Computed values

* Mg₆AgGa (#139): r2SCAN energy above hull (E_hull) 61 meV/atom, cohesive energy 2.07 eV per atom, total density of states (TDOS) at E_F 0.33 per eV per atom, bare Sommerfeld coefficient 6.32 mJ/(mol K²), mass density 3.27 g/cm³